r²SCAN predicts that Ba2Cu2O3 (space group C2/m) has a unit cell volume of 295.5 Å³ and a number of formula units Z of 2.

r²SCAN predicts that Al3CuGe2Mg3 (space group P-62m, #189) has a unit cell volume of 155.2 Å³ and a number of atoms in the cell of 9.

r²SCAN predicts that Fe16Hf3Sc4Zr (space group Cmm2, #35) has a unit cell volume of 698.9 Å³ and a number of formula units Z of 2.

PET-OMat-S (machine-learned potential) gives AlAs2Ga (space group P3m1, #156) a cell volume of 378.8 Å³ and a number of formula units Z of 4.

r²SCAN+rVV10 gives In4S8Sn (space group R3m, #160) a volume of the conventional unit cell (hexagonal axes, Z = 3) of 913.0 Å³.

r²SCAN predicts that CeVO4 (space group I41/amd) has a unit cell volume (24 atoms) of 352.8 Å³.

r²SCAN gives NaPPd3Si (space group Imm2, #44) a volume of the conventional unit cell (Z = 4) of 388.3 Å³ and a volume per atom of 16.18 Å³.

rMS-RPBEl gives Si2V3 (space group P4/mbm, #127) a unit cell volume of 131.2 Å³ and a number of atoms in the cell of 10.